First-principles data

crystal & symmetry & case & theory & hydrolysis energy (forming H$_{2}$Se) [eV per H₂O] \\
\hline
GdSeF & P4/nmm & anion: Se & r²SCAN & -0.47 \\